Simulation summary

formula, space group, theory, total magnetic moment per atom [Bohr magnetons per atom]
Mg2TiCN4, Cm, r²SCAN+rVV10, 0.00